DFT results

formula & space group & method & result \\
\hline
silver molybdenum chloride AgMoCl4 & C2/c, No. 15 & r²SCAN+U+rVV10 & hole density of states mass 6.1 m_e; effective density of valence states at 300 K 3.8e+20 per cm³; distance to the next valence band of its spin 0.04 eV \\
C8H22I6N2Pb & P2_1/c, No. 14 & r²SCAN+rVV10 & hole density of states mass 1.0 m_e; effective density of valence states at 300 K 2.6e+19 per cm³; distance to the next valence band 0.31 eV \\
Sn2TeSe6 & C2/m, No. 12 & r²SCAN+rVV10 & hole density of states mass 1.1 m_e; effective density of valence states at 300 K 2.8e+19 per cm³; distance to the next valence band 0.58 eV \\
Bi4(P2Se6)3 & P2_1/c, No. 14 & r²SCAN+rVV10 & hole density of states mass 2.8 m_e; effective density of valence states at 300 K 1.2e+20 per cm³; distance to the next valence band 0.00 eV \\
PbSnIBr3 & Cmcm, No. 63 & r²SCAN+rVV10 & hole density of states mass 3.0 m_e; effective density of valence states at 300 K 1.3e+20 per cm³; distance to the next valence band 0.06 eV \\
InTeSe & P2_1/c, No. 14 & r²SCAN+rVV10 & hole density of states mass 1.6 m_e; effective density of valence states at 300 K 4.9e+19 per cm³; distance to the next valence band 0.00 eV \\